Computed values

Calculations on Zr<sub>4</sub>Ge<sub>3</sub>Si in Pm, #6 with r2SCAN yield a g(E<sub>F</sub>) of 0.18 per eV per atom.